Formula  Space group  Case  Functional  Remark  ΔHf (EF = E_VBM + Eg/2) [eV]
Rb2Cu2TiS4  #132  Nb_Ti, in the growth limit that most favours this defect  r²SCAN with HSE06 band edges  further charges may be stable  0.60